Simulation summary

We ran SG4 on SrBaTe2 (space group R-3m) (uniaxial [11-20] strain of +3%, laterally clamped) and found that its lowest optical phonon at the zone centre (negative if imaginary) is 73.56 cm⁻¹, its mean electronic relative permittivity is 6.274 and its long-wavelength refractive index (mean over directions) is 2.505. We ran r2SCAN+rVV10 with HSE06 band edges on a Sb_Te center in Sn3TeSe8 (space group R-3m) (in the growth limit that most favours this defect) (remark: further charges may be stable) and found that its formation energy with Fermi level at valence band top (charge +1) is -0.09 eV.